First-principles data

Task: estimate the r2SCAN, against HSE06's band edges result for interstitial H in GaAl3Sb4 in Pmn21.
Answer: donor depth below Ec 0.93 eV, acceptor ionization energy ΔEA from the valence band edge 0.41 eV, deepest defect transition level, from the nearer of the VBM and CBM 0.41 eV and ΔE_form(H_i, q = +1) at the VBM 1.53 eV

Task: estimate the a hydrogen-like model (on r2SCAN's band mass) result for interstitial Cu in PdGe64 in R-3m (remark: a hydrogen-like estimate).
Answer: donor depth below Ec 0.00 eV and deepest defect transition level, from the nearer of the VBM and CBM 0.00 eV

Task: estimate the r2SCAN+rVV10, against HSE06's band edges result for interstitial H in InSnI3 in R-3.
Answer: donor depth below Ec 1.46 eV, acceptor ionization energy ΔEA from the valence band edge 0.21 eV, deepest defect transition level, from the nearer of the VBM and CBM 0.21 eV and defect formation energy of the +1 hydrogen interstitial at the valence band edge with respect to gaseous H2 1.35 eV

Task: estimate the a hydrogen-like model (on r2SCAN's band mass) result for interstitial H in In2MgN2 in R-3m, rhombohedral (remark: a hydrogen-like estimate).
Answer: donor depth below Ec 0.00 eV and deepest defect transition level, from the nearer of the VBM and CBM 0.00 eV

Task: estimate the r2SCAN+rVV10, against HSE06's band edges result for Ge at the Sb position in SbS2 in C2/m, monoclinic.
Answer: donor depth below Ec 1.47 eV, acceptor ionization energy ΔEA from the valence band edge 0.25 eV and deepest defect transition level, from the nearer of the VBM and CBM 0.25 eV

Task: estimate the a hydrogen-like model (on r2SCAN's band mass) result for interstitial Ga in MgGaAlO4 in P4122 (remark: a hydrogen-like estimate).
Answer: donor depth below Ec 0.07 eV

Q: What does r2SCAN, against HSE06's band edges give for interstitial H in BeMgSiC2 in P3m1, trigonal?
A: The donor depth below Ec is 0.57 eV, the acceptor ionization energy ΔEA from the valence band edge is 1.62 eV, the deepest defect transition level, from the nearer of the VBM and CBM is 0.57 eV and the ΔE_form(H_i, q = +1) at the VBM is 0.83 eV.

Q: What does r2SCAN, against HSE06's band edges give for Mn at the Ti position in ordered Zr0.75Ti0.25O2 in I-42m, tetragonal?
A: The donor depth below Ec is 3.52 eV, the acceptor ionization energy ΔEA from the valence band edge is 2.76 eV and the deepest defect transition level, from the nearer of the VBM and CBM is 2.37 eV.